{"compound": "orthorhombic ordered Sr0.25Ca0.75S", "space_group": "Cmmm, orthorhombic", "method": "DFT-r2SCAN", "E_f [eV per atom]": -2.45}
{"compound": "NiGeSe", "space_group": "Pca21", "method": "DFT-r2SCAN", "E_f [eV per atom]": -0.30}